DFT results

Al2La [No. 74] by r²SCAN => total spin moment 0.62 μB per formula unit
FeNaNi2O6 [No. 1] by r²SCAN (remark: the magnetic order is undecided) => total spin moment 0.00 μB per formula unit
BiI3 [No. 164] by PBE => total spin moment 0.00 μB per formula unit
F6Fr2NaPb [No. 225] by r²SCAN => total spin moment 0.00 μB per formula unit